- CoMo2S4 (C2/m): DFT (r2SCAN) unit cell volume 221.3 Å³, number of formula units Z 2
- orthorhombic Rh₃FeO₆ (No. 65): PBE+U volume of the conventional unit cell 225.2 Å³, number of formula units Z 2
- orthorhombic ordered In₀.₆Ga₀.₄P (No. 44): DFT (PBE) volume of the unit cell (20 atoms) 481.7 Å³
- monoclinic Pb₃Zr₂HfO₉ (No. 6): MACE-MPA-0 (machine-learned potential) volume of the conventional unit cell (Z = 1) 225.6 Å³